DFT results

- (100) tetragonal Sc$_{2}$RuAg$_{3}$ surface (No. 123), outermost layer Sc$_{2}$Ag, subsurface RuAg$_{2}$: r²SCAN vacuum work function 3.21 eV
- tetragonal ordered Ge$_{0.75}$Si$_{0.25}$ (No. 115), C interstitial ($\mathrm{C_{i}}$): the study of a defect (r2SCAN, against HSE06's band edges) E$_{f}$(defect) at E$_{F}$ = (E$_{V}$ + E$_{C}$)/2 for the most favorable chemical potentials 4.44 eV
- tetragonal MgZn$_{2}$WN$_{4}$ (No. 121): mBJ CBM effective mass 0.82 mₑ
- triclinic Ca$_{16}$Si$_{3}$BiSbTe$_{7}$ (No. 1), neutral Te vacancy (VTe): r²SCAN ΔM$_{tot}$ per vacancy 0.00 Bohr magnetons